Calculations on MgGd2O4 (space group P-3m1) with PET-OMat, harmonic, at constant volume, on a structure that the potential relaxed and DFT didn't yield a harmonic vibrational heat capacity at T = 298 K using a machine-learning force field (MLFF) of 143.5 J/(mol K).

Calculations on Ag2Cs3Br6 (space group I4/mmm) with r2SCAN+rVV10 yield a hull distance of 16 meV per atom, a crystal binding energy relative to isolated atoms of 2.91 eV/atom, a DOS(EF) of 0.14 per eV per atom, an unenhanced Sommerfeld coefficient γ of 3.5 mJ/(mol K²) and a volumetric mass density of 4.53 g/cm3.

Calculations on Mg4CoZn (space group I4/mcm) with DFT-r2SCAN yield a hull distance of 115 meV per atom, a crystal binding energy relative to isolated atoms of 2.10 eV/atom, a DOS(EF) of 0.39 per eV per atom, an unenhanced Sommerfeld coefficient γ of 5.46 mJ/(mol K²) and a volumetric mass density of 3.29 g/cm3.

Calculations on TiMnMgS4 (space group Imma) with DFT-r2SCAN yield a heat capacity at constant volume (50 K) of 34.3 J/(mol K), a heat capacity at constant volume (100 K) of 88.9 J/(mol K), a heat capacity at constant volume (200 K) of 141.4 J/(mol K), a heat capacity at constant volume (298 K) of 158.2 J/(mol K), a heat capacity at constant volume (600 K) of 170.1 J/(mol K) and a heat capacity at constant volume (1000 K) of 172.9 J/(mol K).

Calculations on Sn4AuPt3Ba2 (space group P-4m2) with DFT-r2SCAN yield a hull distance of 15 meV per atom, a crystal binding energy relative to isolated atoms of 4.57 eV/atom, a DOS(EF) of 0.49 per eV per atom, an unenhanced Sommerfeld coefficient γ of 11.5 mJ/(mol K²), a volumetric mass density of 10.3 g/cm3 and a ΔEf with SOC of -0.787 eV/atom.

Calculations on In2Ba6P (space group P2_1/c) with DFT-r2SCAN yield a hull distance of 64 meV per atom, a crystal binding energy relative to isolated atoms of 2.85 eV/atom, a DOS(EF) of 0.34 per eV per atom, an unenhanced Sommerfeld coefficient γ of 7.20 mJ/(mol K²) and a volumetric mass density of 4.24 g/cm3.

With PBEsol+DMFT, we obtain for ZnCoBa2N2 (space group Pmmm) a Sommerfeld parameter γ of 104.16 mJ/(mol K²).

Calculations on SnGa3Pt2Ca2 (space group Cm) with DFT-r2SCAN yield a hull distance of 8 meV per atom, a crystal binding energy relative to isolated atoms of 4.25 eV/atom, a DOS(EF) of 0.33 per eV per atom, an unenhanced Sommerfeld coefficient γ of 6.16 mJ/(mol K²), a volumetric mass density of 8.31 g/cm3 and a ΔEf with SOC of -0.828 eV/atom.

With PBEsol+DMFT, we obtain for NiAg5 (space group Cmmm) a Sommerfeld parameter γ of 10.188 mJ/(mol K²).

Calculations on CoNiW2P4 (space group P-3m1) with PBEsol+DMFT yield a Sommerfeld parameter γ of 7.488 mJ/(mol K²).

Calculations on ordered In1.5Ga0.5O3 (space group R-3) with r2SCAN, harmonic yield a ratio of the frequencies just above and just below the lowest phonon gap in r2SCAN (1 for a gapless spectrum) of 1.01, a ZPVE (r²SCAN) of 63.1 meV per atom and a S_vib(298 K, r2SCAN) of 98.0 J/(mol K).

With PET-OMAD-S (machine-learned potential), we obtain for caesium bromide (CsBr) (space group P6_3/mmc) (starting from the P63/mmc structure) a 298.15 K entropy of 117.24 J/(mol K). Experiment gives CsBr (Pm-3m) a standard entropy of 113.1 J/(mol K) (298 K).

Calculations on MoZr2Si6(001) surface (space group C222) (13.4 Å slab) with PBEsol+DMFT yield a Sommerfeld parameter γ of 7.092 mJ/(mol K²).

Calculations on Pd2MgBa (space group R-3m) with DFT-r2SCAN yield a hull distance of 72 meV per atom, a crystal binding energy relative to isolated atoms of 3.57 eV/atom, a DOS(EF) of 0.38 per eV per atom, an unenhanced Sommerfeld coefficient γ of 3.64 mJ/(mol K²) and a volumetric mass density of 6.18 g/cm3.

Calculations on Ir2Fe (space group Cmcm) with DFT-r2SCAN yield a hull distance of 52 meV per atom, a crystal binding energy relative to isolated atoms of 6.39 eV/atom, a DOS(EF) of 0.81 per eV per atom, an unenhanced Sommerfeld coefficient γ of 5.70 mJ/(mol K²), a volumetric mass density of 17.91 g/cm3 and a ΔEf with SOC of -0.094 eV/atom.

With r2SCAN+U+rVV10, we obtain for Sn2FeF6 (space group P-1) a heat capacity at constant volume (50 K) of 58.5 J/(mol K), a heat capacity at constant volume (100 K) of 120.6 J/(mol K), a heat capacity at constant volume (200 K) of 182.7 J/(mol K), a heat capacity at constant volume (298 K) of 203.4 J/(mol K), a heat capacity at constant volume (600 K) of 218.7 J/(mol K) and a heat capacity at constant volume (1000 K) of 222.3 J/(mol K).

With DFT-r2SCAN, we obtain for TbNbO4 (space group C2/c) a vibrational entropy at 50 K of 7.2 J/(mol K), a vibrational entropy at 100 K of 30.0 J/(mol K), a vibrational entropy at 200 K of 78.0 J/(mol K), a vibrational entropy at 298 K of 118.8 J/(mol K), a vibrational entropy at 600 K of 208.2 J/(mol K) and a vibrational entropy at 1000 K of 280.8 J/(mol K).

With PBEsol+DMFT, we obtain for InNi2Pd (space group P4/mmm) (biaxially strained by +2% in the (001) plane, cell otherwise fixed) a Sommerfeld parameter γ of 32.552 mJ/(mol K²).

With r2SCAN+rVV10, we obtain for LaC (space group C2/m) a hull distance of 7 meV per atom, a crystal binding energy relative to isolated atoms of 6.25 eV/atom, a DOS(EF) of 0.52 per eV per atom, an unenhanced Sommerfeld coefficient γ of 2.46 mJ/(mol K²) and a volumetric mass density of 5.06 g/cm3.

With DFT-r2SCAN, we obtain for ordered Sr0.5Ca0.5GaN (space group P4mm) a hull distance of 50 meV per atom, a crystal binding energy relative to isolated atoms of 3.95 eV/atom, a DOS(EF) of 0.16 per eV per atom, an unenhanced Sommerfeld coefficient γ of 1.17 mJ/(mol K²) and a volumetric mass density of 4.72 g/cm3.

Calculations on Mo2Co3Ir3 (space group Pm) with DFT-r2SCAN yield a hull distance of 70 meV per atom, a crystal binding energy relative to isolated atoms of 6.00 eV/atom, a DOS(EF) of 0.54 per eV per atom, an unenhanced Sommerfeld coefficient γ of 10.16 mJ/(mol K²), a volumetric mass density of 14.89 g/cm3 and a ΔEf with SOC of -0.153 eV/atom.

With r2SCAN+rVV10, we obtain for NiSe2I (space group C2/m) a hull distance of 45 meV per atom, a crystal binding energy relative to isolated atoms of 3.16 eV/atom, a DOS(EF) of 0.44 per eV per atom, an unenhanced Sommerfeld coefficient γ of 4.20 mJ/(mol K²), a volumetric mass density of 5.42 g/cm3 and a ΔEf with SOC of -0.216 eV/atom.

With DFT-r2SCAN, we obtain for cubic trivanadium silicide (V3Si) a hull distance of 0.0 meV per atom, a crystal binding energy relative to isolated atoms of 5.18 eV/atom, a DOS(EF) of 1.21 per eV per atom, an unenhanced Sommerfeld coefficient γ of 11.40 mJ/(mol K²) and a volumetric mass density of 5.87 g/cm3. Measurements on V3Si (Pm-3n) find a Sommerfeld coefficient of 52.8 mJ/(mol K²) (A15) and a density of 5.74 g/cm³ (specific gravity).

With DFT-r2SCAN, we obtain for CoUAs2 (space group P4/nmm) a hull distance of 0.0 meV per atom, a crystal binding energy relative to isolated atoms of 4.70 eV/atom, a DOS(EF) of 0.56 per eV per atom, an unenhanced Sommerfeld coefficient γ of 5.32 mJ/(mol K²), a volumetric mass density of 10.23 g/cm3 and a ΔEf with SOC of -0.724 eV/atom.